Within r²SCAN, SrCa2Ag in Cmcm is found to have an elastic tensor component C44 of 3.5 GPa, an elastic tensor component C55 of 15.7 GPa and an elastic tensor component C66 of 13.6 GPa. Within AM05, Sc2 Se1 Sn1 in #166 is found to have a formation energy from the elements of -1.10 eV/atom.